Calculated properties

crystal, symmetry, system, functional, remark, result
LiHoO2, I4_1/amd, -, optB86b-vdW, -, volume 12 Å³/atom
LaAuSn, P6_3mc, -, SevenNet-0 (machine-learned potential), -, volume 27 Å³/atom
ordered In0.5Ga0.5Se0.5Te0.5, R3m, "freestanding sheet, 2 layers", rev-vdW-DF2, doubtful: the cell isn't fully relaxed, cleavage energy 0.3 J/m2
C15 YIr2, -, -, GGA-PBE, -, density of states within about 0.2 eV of the Fermi level 0.598 states/eV per atom
LiLaBi2, P4/nmm, -, r²SCAN, -, plasma energy in r2SCAN 3.94 eV; resistivity at 300 K of a square wire 8 nm wide in r2SCAN 54.6 μΩ cm; phonon-limited resistivity at 77 K by Ziman's formula in r2SCAN 7.78 μΩ cm; rise of the phonon-limited resistivity with temperature at 300 K 0.34 % per K; Drude lifetime of the electrons at 300 K in r2SCAN 8.7 fs; ratio of the highest to the lowest resistivity by direction in r2SCAN 23.27
ThRu2P2, I4/mmm, -, r2SCAN+rVV10, -, volume 17 Å³/atom
ordered Hg0.5Zn0.5Se0.5Te0.5, R3m, -, Stillinger-Weber (force field), -, lowest optical phonon at the zone centre (negative if imaginary) 57.67 cm⁻¹
LuPtAs, P6_3/mmc, -, GGA-PBE, -, net magnetic moment 0.0 μB/atom